[hybrid DFT (HSE06)] VSe (space group P63/mmc), -0.8% biaxial strain in the (0001) plane (remark: not the ground state): lowest zone-centre optic mode frequency (negative when imaginary) = 159.1 cm^-1
[DFT (PBEsol)] CuAl2-type Ta2Ni (space group I4/mcm): lowest zone-centre optic mode frequency (negative when imaginary) = 76.44 cm^-1
[MACE-MPA-0 (machine-learned potential)] PtPdCuSn (space group I-4m2): lowest zone-centre optic mode frequency (negative when imaginary) = 75.35 cm^-1
[DFT (LDA)] BaZrSb2O8 (space group P-3m1): lowest zone-centre optic mode frequency (negative when imaginary) = -84.59 cm^-1